DFT results

According to DFT-r2SCAN, Y3Rh4Sn in R-3m, rhombohedral has an imaginary dielectric function ε2 (interband only) at 0.5 eV of 83, an imaginary dielectric function ε2 (interband only) at 0.75 eV of 61, an imaginary dielectric function ε2 (interband only) at 1 eV of 29, an imaginary dielectric function ε2 (interband only) at 1.25 eV of 20, an imaginary dielectric function ε2 (interband only) at 1.5 eV of 13 and an imaginary dielectric function ε2 (interband only) at 2 eV of 11.
At the r²SCAN+rVV10 level, Pr4CuBr5 in C2/m, monoclinic shows an imaginary dielectric function ε2 (interband only) at 3 eV of 3.2 and an imaginary dielectric function ε2 (interband only) at 5 eV of 2.8.
At the DFT-r2SCAN level, HfZrAl in P63/mmc, hexagonal shows an imaginary dielectric function ε2 (interband only) at 3 eV of 19 and an imaginary dielectric function ε2 (interband only) at 5 eV of 8.8.
According to DFT-r2SCAN, NbAl12 in Im-3, cubic has an imaginary dielectric function ε2 (interband only) at 3 eV of 20 and an imaginary dielectric function ε2 (interband only) at 5 eV of 5.8.
At the DFT-r2SCAN level, HfZrInC in P-3m1, trigonal shows an imaginary dielectric function ε2 (interband only) at 3 eV of 12 and an imaginary dielectric function ε2 (interband only) at 5 eV of 9.0.
According to DFT-r2SCAN, Ti2Co3Ni in R-3m, rhombohedral has an imaginary dielectric function ε2 (interband only) at 3 eV of 24 and an imaginary dielectric function ε2 (interband only) at 5 eV of 8.5.
At the DFT-r2SCAN level, LaFeSiN in P4/nmm, tetragonal shows an imaginary dielectric function ε2 (interband only) at 3 eV of 10 and an imaginary dielectric function ε2 (interband only) at 5 eV of 6.4.
At the DFT-r2SCAN level, Mg2Pd3Ag3 in Pmmm, orthorhombic shows an imaginary dielectric function ε2 (interband only) at 3 eV of 7.9 and an imaginary dielectric function ε2 (interband only) at 5 eV of 4.1.
According to DFT-r2SCAN, Ni4PtCu15 in P4/mmm, tetragonal has an imaginary dielectric function ε2 (interband only) at 3 eV of 9.4 and an imaginary dielectric function ε2 (interband only) at 5 eV of 6.7.
According to DFT-r2SCAN, Ir11Zn6B6 in Pmmm, orthorhombic has an imaginary dielectric function ε2 (interband only) at 0.5 eV of 46, an imaginary dielectric function ε2 (interband only) at 0.75 eV of 30, an imaginary dielectric function ε2 (interband only) at 1 eV of 28, an imaginary dielectric function ε2 (interband only) at 1.25 eV of 24, an imaginary dielectric function ε2 (interband only) at 1.5 eV of 21 and an imaginary dielectric function ε2 (interband only) at 2 eV of 19.
At the DFT-r2SCAN level, BaRh2Ga in R-3m, rhombohedral shows an imaginary dielectric function ε2 (interband only) at 3 eV of 12 and an imaginary dielectric function ε2 (interband only) at 5 eV of 2.9.
At the DFT-r2SCAN level, LiPrGe in P-62m shows an imaginary dielectric function ε2 (interband only) at 3 eV of 12 and an imaginary dielectric function ε2 (interband only) at 5 eV of 8.3.
According to DFT-r2SCAN, ScZrZn in Cmcm, orthorhombic has an imaginary dielectric function ε2 (interband only) at 3 eV of 12 and an imaginary dielectric function ε2 (interband only) at 5 eV of 6.7.
At the DFT-r2SCAN level, Ca2Au3InAl4 in P-4m2, tetragonal shows an imaginary dielectric function ε2 (interband only) at 3 eV of 9.7 and an imaginary dielectric function ε2 (interband only) at 5 eV of 5.0.
According to DFT-r2SCAN, LaPd4P2 in P42/mnm, tetragonal has an imaginary dielectric function ε2 (interband only) at 3 eV of 10 and an imaginary dielectric function ε2 (interband only) at 5 eV of 7.0.
According to DFT-r2SCAN, LuRu in Pm-3m, cubic has an imaginary dielectric function ε2 (interband only) at 0.5 eV of 19, an imaginary dielectric function ε2 (interband only) at 0.75 eV of 7.0, an imaginary dielectric function ε2 (interband only) at 1 eV of 3.1, an imaginary dielectric function ε2 (interband only) at 1.25 eV of 4.7, an imaginary dielectric function ε2 (interband only) at 1.5 eV of 5.4 and an imaginary dielectric function ε2 (interband only) at 2 eV of 8.3.
At the DFT-r2SCAN level, YNiRhSn in F-43m, cubic shows an imaginary dielectric function ε2 (interband only) at 0.5 eV of 74, an imaginary dielectric function ε2 (interband only) at 0.75 eV of 32, an imaginary dielectric function ε2 (interband only) at 1 eV of 21, an imaginary dielectric function ε2 (interband only) at 1.25 eV of 23, an imaginary dielectric function ε2 (interband only) at 1.5 eV of 19 and an imaginary dielectric function ε2 (interband only) at 2 eV of 16.
According to DFT-r2SCAN, LiMgTl in P63/mmc, hexagonal has an imaginary dielectric function ε2 (interband only) at 0.5 eV of 90, an imaginary dielectric function ε2 (interband only) at 0.75 eV of 55, an imaginary dielectric function ε2 (interband only) at 1 eV of 38, an imaginary dielectric function ε2 (interband only) at 1.25 eV of 33, an imaginary dielectric function ε2 (interband only) at 1.5 eV of 20 and an imaginary dielectric function ε2 (interband only) at 2 eV of 11.
According to r²SCAN+U, MnNpO4 in Cmmm, orthorhombic has an imaginary dielectric function ε2 (interband only) at 3 eV of 2.8 and an imaginary dielectric function ε2 (interband only) at 5 eV of 4.7.
At the DFT-r2SCAN level, Ta2RhAl3 in P63/mmc, hexagonal shows an imaginary dielectric function ε2 (interband only) at 3 eV of 16 and an imaginary dielectric function ε2 (interband only) at 5 eV of 8.4.
At the DFT-r2SCAN level, HfRhPdSn in F-43m, cubic shows an imaginary dielectric function ε2 (interband only) at 3 eV of 11 and an imaginary dielectric function ε2 (interband only) at 5 eV of 15.
At the DFT-r2SCAN level, In12Ga3Sn in Pmmm, orthorhombic shows an imaginary dielectric function ε2 (interband only) at 3 eV of 5.0 and an imaginary dielectric function ε2 (interband only) at 5 eV of 1.0.
At the DFT-r2SCAN level, Zr6CP2 in C2/m shows an imaginary dielectric function ε2 (interband only) at 0.5 eV of 52, an imaginary dielectric function ε2 (interband only) at 0.75 eV of 32, an imaginary dielectric function ε2 (interband only) at 1 eV of 24, an imaginary dielectric function ε2 (interband only) at 1.25 eV of 24, an imaginary dielectric function ε2 (interband only) at 1.5 eV of 23 and an imaginary dielectric function ε2 (interband only) at 2 eV of 19.
At the DFT-r2SCAN level, NbCo7 in Fm-3m, cubic shows an imaginary dielectric function ε2 (interband only) at 3 eV of 20 and an imaginary dielectric function ε2 (interband only) at 5 eV of 6.4.
According to DFT-r2SCAN, CaAg8Ga4 in I4/mmm, tetragonal has an imaginary dielectric function ε2 (interband only) at 0.5 eV of 108, an imaginary dielectric function ε2 (interband only) at 0.75 eV of 54, an imaginary dielectric function ε2 (interband only) at 1 eV of 41, an imaginary dielectric function ε2 (interband only) at 1.25 eV of 37, an imaginary dielectric function ε2 (interband only) at 1.5 eV of 29 and an imaginary dielectric function ε2 (interband only) at 2 eV of 21.
At the DFT-r2SCAN level, AuCu3-type GdSn3 shows an imaginary dielectric function ε2 (interband only) at 3 eV of 13 and an imaginary dielectric function ε2 (interband only) at 5 eV of 7.3.
At the DFT-r2SCAN level, CaMnCoGe2 in I-4m2, tetragonal shows an imaginary dielectric function ε2 (interband only) at 0.5 eV of 19, an imaginary dielectric function ε2 (interband only) at 0.75 eV of 17, an imaginary dielectric function ε2 (interband only) at 1 eV of 18, an imaginary dielectric function ε2 (interband only) at 1.25 eV of 17, an imaginary dielectric function ε2 (interband only) at 1.5 eV of 20 and an imaginary dielectric function ε2 (interband only) at 2 eV of 17.
At the DFT-r2SCAN level, ZrPdPt2 in P4/mmm, tetragonal shows an imaginary dielectric function ε2 (interband only) at 3 eV of 28 and an imaginary dielectric function ε2 (interband only) at 5 eV of 9.4.
According to DFT-r2SCAN, Mg3Cu2Ga3 in Cmcm has an imaginary dielectric function ε2 (interband only) at 0.5 eV of 132, an imaginary dielectric function ε2 (interband only) at 0.75 eV of 86, an imaginary dielectric function ε2 (interband only) at 1 eV of 51, an imaginary dielectric function ε2 (interband only) at 1.25 eV of 39, an imaginary dielectric function ε2 (interband only) at 1.5 eV of 28 and an imaginary dielectric function ε2 (interband only) at 2 eV of 20.
According to DFT-r2SCAN, Ba2YZrO6 in Fm-3m has an imaginary dielectric function ε2 (interband only) at 0.5 eV of 1.9, an imaginary dielectric function ε2 (interband only) at 0.75 eV of 0.58, an imaginary dielectric function ε2 (interband only) at 1 eV of 0.25, an imaginary dielectric function ε2 (interband only) at 1.25 eV of 0.34, an imaginary dielectric function ε2 (interband only) at 1.5 eV of 0.37 and an imaginary dielectric function ε2 (interband only) at 2 eV of 0.14.
At the DFT-r2SCAN level, Zr2VAu in P4/mmm shows an imaginary dielectric function ε2 (interband only) at 0.5 eV of 68, an imaginary dielectric function ε2 (interband only) at 0.75 eV of 40, an imaginary dielectric function ε2 (interband only) at 1 eV of 26, an imaginary dielectric function ε2 (interband only) at 1.25 eV of 24, an imaginary dielectric function ε2 (interband only) at 1.5 eV of 22 and an imaginary dielectric function ε2 (interband only) at 2 eV of 22.
According to DFT-r2SCAN, Ca2Pd4Ga3Sn in P-4m2, tetragonal has an imaginary dielectric function ε2 (interband only) at 0.5 eV of 69, an imaginary dielectric function ε2 (interband only) at 0.75 eV of 56, an imaginary dielectric function ε2 (interband only) at 1 eV of 39, an imaginary dielectric function ε2 (interband only) at 1.25 eV of 31, an imaginary dielectric function ε2 (interband only) at 1.5 eV of 22 and an imaginary dielectric function ε2 (interband only) at 2 eV of 10.